According to HSEsol, K2CuBi in Cmcm has a unit cell volume (16 atoms) of 533.4 Å³ and a volume per atom of 33.34 Å³.
At the SevenNet-l3i5 (machine-learned potential) level, Hf$_{2}$Zr$_{3}$O$_{10}$ in C2/m, no. 12 shows a unit cell volume of 335.7 Å³, a number of formula units Z of 2 and a volume per atom of 11.19 Å³.
At the r²SCAN level, YNiB$_{4}$ in Pbam, no. 55 shows a unit cell volume (24 atoms) of 230.6 Å³ and a volume per atom of 9.610 Å³.
According to GGA-PBEsol, ZnMnSe$_{2}$ in P-4m2, no. 115 has a unit cell volume of 90.80 Å³ and a number of formula units Z of 1.
At the MACE-MPA-0 (machine-learned potential) level, RhFeCoSi in F-43m, no. 216 shows a unit cell volume of 195.8 Å³, a number of formula units Z of 4 and a volume per atom of 12.23 Å³.
At the PET-OMAD-S (machine-learned potential) level, TaSi4C5 in R3m shows a unit cell volume (hexagonal axes, Z = 3) of 332.8 Å³.
According to PET-OMat-S (machine-learned potential), Au$_{3}$Cu$_{5}$Sn$_{8}$ in Pm, no. 6 has a unit cell volume of 337.2 Å³ and a number of formula units Z of 1.
According to r²SCAN, BaMg$_{4}$Si$_{3}$ in P4/mmm, no. 123 has a unit cell volume (Z = 1) of 182.6 Å³ and a volume per atom of 22.82 Å³.
According to r²SCAN, Mg$_{7}$CdO$_{8}$ in Pmmm, no. 47 has a unit cell volume of 157.1 Å³ and a number of formula units Z of 1.
At the r²SCAN level, BaZrO$_{2}$Te in P4mm, no. 99 shows a unit cell volume of 116.2 Å³ and a number of formula units Z of 1.
At the PET-OMat-S (machine-learned potential) level, NaSbSe$_{2}$ in C2/m, no. 12 shows a unit cell volume (Z = 2) of 211.7 Å³ and a volume per atom of 26.47 Å³.
At the PET-OMat-S (machine-learned potential) level, ZrMoN in P4/nmm, no. 129 shows a unit cell volume (6 atoms) of 81.34 Å³.
At the PET-MAD-S 1.6 (machine-learned potential) level, hexagonal diamond Si shows a unit cell volume of 80.84 Å³, a number of atoms in the cell of 4 and a volume per atom of 20.21 Å³.
At the r²SCAN level, TiH$_{2}$ in P4$_{2}$/mnm, no. 136 shows a unit cell volume (Z = 2) of 48.95 Å³.
According to PBEsol+D3, AlB$_{2}$N$_{3}$ in P3m1, no. 156 has a unit cell volume of 44.24 Å³ and a number of atoms in the cell of 6.
At the r²SCAN level, Fe$_{3}$AsH in R-3m, no. 166 shows a unit cell volume (hexagonal axes) of 637.2 Å³ and a number of atoms in the cell of 60.
At the BEEF-vdW level, RuNi$_{2}$Ge$_{4}$ in R-3m, no. 166 shows a unit cell volume (hexagonal axes, Z = 3) of 329.3 Å³.
At the vdW-DF3-opt2 level, Al$_{2}$SiO$_{4}$(OH)$_{2}$ in Pnma, no. 62 shows a unit cell volume of 360.8 Å³ and a number of atoms in the cell of 44.
At the PET-MAD-S 1.6 (machine-learned potential) level, Ca3MgN in Pm-3m shows a unit cell volume of 124.6 Å³ and a number of formula units Z of 1.
At the SevenNet-0 (machine-learned potential) level, TiSn$_{2}$TaO$_{6}$ in Fm-3m, no. 225 shows a unit cell volume of 518.7 Å³ and a number of atoms in the cell of 40.
At the MEAM (force field) level, Fe$_{7}$Co in Immm, no. 71 shows a unit cell volume (16 atoms) of 187.0 Å³.
According to rev-vdW-DF2, P$_{8}$Se$_{11}$S in P1, no. 1 (remark: doubtful: it relaxed to a cell whose proportions differ from the given one's by over 8%) has a unit cell volume of 480.3 Å³ and a number of formula units Z of 1.
At the GGA-PBE level, CsAuSe in Cmcm, no. 63 shows a unit cell volume (Z = 4) of 473.4 Å³.
At the r²SCAN level, KHS in Cmcm shows a unit cell volume of 272.1 Å³ and a number of atoms in the cell of 12.
At the r²SCAN level, Sr$_{4}$Zn$_{3}$Si$_{5}$ in P6$_{3}$/mmc, no. 194 shows a unit cell volume (Z = 2) of 564.2 Å³.
According to r²SCAN+rVV10, BaSr2Al2Sb4 in C2/m has a unit cell volume (18 atoms) of 588.8 Å³ and a volume per atom of 32.71 Å³.
At the PET-MAD-S 1.6 (machine-learned potential) level, SnGe$_{6}$Si in P3m1, no. 156 shows a unit cell volume of 192.5 Å³, a number of formula units Z of 1 and a volume per atom of 24.06 Å³.
At the MACE-MPA-0 (machine-learned potential) level, PdSi in P4/nmm, no. 129 shows a unit cell volume (Z = 2) of 56.42 Å³.
At the r²SCAN+rVV10 level, Pd in Fm-3m shows a unit cell volume (4 atoms) of 59.19 Å³.
According to r²SCAN, Sr$_{2}$Cu$_{2}$Ga in Immm, no. 71 has a unit cell volume (Z = 2) of 241.7 Å³.
According to PET-OMAD-S (machine-learned potential), ScNb$_{8}$ in I4/mmm, no. 139 has a unit cell volume (Z = 2) of 323.7 Å³ and a volume per atom of 17.99 Å³.
According to GGA-PBEsol, NbSiAs in P4/nmm, no. 129 has a unit cell volume (6 atoms) of 95.21 Å³.